Simulation summary

1. CsCdCo₂Cl₈ (space group P-1, no. 2): HSE06 calculated direct band gap 0.26 eV